Calculations on Co7La3B2 (No. 12) with DFT (r2SCAN) yield a second-order elastic constant C46 of -9.0 GPa.
With r2SCAN+rVV10, we obtain for In4S3 (No. 58) a second-order elastic constant C11 of 71.0 GPa, a second-order elastic constant C12 of 21.7 GPa, a second-order elastic constant C13 of 21.8 GPa, a second-order elastic constant C22 of 43.0 GPa, a second-order elastic constant C23 of 29.3 GPa and a second-order elastic constant C33 of 74.8 GPa.
With DFT (r2SCAN), we obtain for ScBiF6 (No. 148) a second-order elastic constant C15 of -4.3 GPa.
Calculations on BaTa(PO4)2 (C2/m) with DFT (r2SCAN) yield a second-order elastic constant C44 of 45.6 GPa, a second-order elastic constant C55 of 34.5 GPa, a second-order elastic constant C66 of 33.6 GPa, a second-order elastic constant C15 of -13.2 GPa, a second-order elastic constant C25 of -18.8 GPa and a second-order elastic constant C35 of -6.8 GPa.